Computed values

r2SCAN meta-GGA predicts that B4 MgO has a unit-cell volume (4 atoms) of 47.14 Å³.

r²SCAN+rVV10 gives Ac1 Cs1 Te2 [Fd-3m, No. 227] a cell volume (64 atoms) of 2902 Å³ and a volume per atom of 45.34 Å³.

MACE-MPA-0 (machine-learned potential) gives NbPtCu [P-6m2] a cell volume (3 atoms) of 45.58 Å³.

MACE-MPA-0 (machine-learned potential) predicts that In1 Se4 Zr2 [P2/m, No. 10] has a volume of the unit cell of 200.5 Å³, a number of atoms in the cell of 7 and a volume per atom of 28.64 Å³.